formula & space group & functional & result \\
\hline
Ti$_{2}$Ru$_{2}$Co$_{2}$ZnAl & P$\bar{4}$m2 & DFT (PBEsol) & cell volume V 102.3 Å³; number of formula units Z 1; volume per atom 12.78 Å³ \\
Cu(VO)$_{2}$(PO$_{4}$)$_{2}$ & P2$_{1}$/c & r2SCAN+U & cell volume 341.7 Å³; number of atoms in the cell 30 \\
CdO & R3m & r2SCAN meta-GGA & unit cell volume (hexagonal axes, Z = 9) 293.3 Å³ \\
L10 NiFe & - & DFT (PBEsol) & volume of the conventional unit cell 21.53 Å³; number of atoms in the cell 2 \\
aluminium monoxycarbide & R$\bar{3}$m & r2SCAN meta-GGA & volume of the unit cell (hexagonal axes, Z = 6) 237.6 Å³; volume per atom 9.900 Å³ \\
Cu$_{2}$VO$_{4}$ & I4$_{1}$/amd & r2SCAN+U & volume of the unit cell (28 atoms) 313.3 Å³ \\
SrAu$_{5}$ & P6/mmm & PET-OMAD-S (machine-learned potential) & unit cell volume (Z = 1) 123.8 Å³ \\
dilithium oxide & Fm$\bar{3}$m & SevenNet-l3i5 (machine-learned potential) & unit-cell volume (Z = 4) 100.7 Å³ \\